Simulation summary

monoclinic rubidium iron indium chloride (RbFeInCl₆) [C2] by r2SCAN+U+rVV10 => effective mass mn* for electrons 5° away from the a axis 5.3 m_e, electron effective mass me* along the b direction 9.0 m_e, electron effective mass me* at 5° from the (001) normal 18 m_e